crystal & space group & case & method & mean density of states in a window of roughly ±0.2 eV centred on E$_{F}$ [states/eV per atom] & ΔE vs. the undeformed cell [meV/atom] & mean in-plane normal stress in the tension-positive convention [GPa] \\
\hline
scandium iron gallium germanide (Sc$_{3}$FeGa$_{3}$Ge$_{2}$) & P$\bar{6}$2m & -2% biaxial strain in the (10-10) plane & PBEsol & 0.362 & 9.245 & -4.575 \\